According to r2SCAN, the Mo-Co-Al compound MoCo2Al [P4/mmm, No. 123] has a volume of the conventional unit cell (Z = 1) of 47.77 Å³.

According to MACE-MPA-0 (machine-learned potential), sodium aluminum selenide (NaAlSe2) [I-42d, No. 122] has a volume of the conventional unit cell of 425.8 Å³ and a number of formula units Z of 4.